crystal, symmetry, theory, result
FePd₄Cu, #65, r²SCAN, volume of the conventional unit cell 168.0 Å³; number of formula units Z 2; volume per atom 14.00 Å³
K₅BiWO₄, #4, r²SCAN, unit cell volume (44 atoms) 1171 Å³
ScAlN2, P3m1, GGA-PBEsol, unit-cell volume 49.06 Å³; number of formula units Z 1
Au₆Sn₅, #15, PET-OMat-S (machine-learned potential), conventional cell volume (44 atoms) 1028 Å³; volume per atom 23.36 Å³
RuNi₃Cu₂, #156, PET-OMat-S (machine-learned potential), volume of the unit cell 70.59 Å³; number of formula units Z 1; volume per atom 11.77 Å³
RbMgAuTe₂, #67, LDA, volume of the conventional unit cell 618.1 Å³; number of formula units Z 4
PbAuBiSe3, P21/m, GGA-PBEsol, volume of the unit cell 320.2 Å³; number of atoms in the cell 12; volume per atom 26.68 Å³
Ta₉O₂₁(PO₄), #82, r²SCAN, conventional cell volume (70 atoms) 933.8 Å³; volume per atom 13.34 Å³
Ag₂BeGeTe₄, #82, HSE06+D3, volume of the unit cell 434.1 Å³; number of formula units Z 2
Ca₂Co₃O₈, #2, r2SCAN+U, unit cell volume 144.2 Å³; number of atoms in the cell 13; volume per atom 11.09 Å³
In₂Ga₃P₂As₃, #44, CHGNet 0.3.0 (machine-learned potential), unit cell volume 491.4 Å³; number of atoms in the cell 20
BaHf(BO₃)₂, #148, r2SCAN+rVV10, conventional cell volume (hexagonal axes) 384.6 Å³; number of atoms in the cell 30